Compound; Space group; Case; Method; Remark; Result
Al5As2Sb3; R-3m; -; r2SCAN meta-GGA; -; volume 21.3 Å³/atom
HfInS2; R-3m; -; PET-OMat-S (machine-learned potential); without LO-TO splitting; highest phonon wavenumber at q = 0 (without LO–TO splitting) 330 1/cm
Ba6ZrS8; Fm-3m; at 600 K; r²SCAN+rVV10; -; "median mean free path Λ of thermal energy carriers 39 nm; κ-weighted median phonon speed 2.1 km/s; median relaxation time τ of the heat carriers 12 ps"
iron gallium silicide Fe₃Ga₂Si₄; Cmcm; constrained to the Fe₃Al₂Si₄ lattice; r²SCAN+rVV10; -; DOS within ~0.4 eV of EF 0.278 states/eV per atom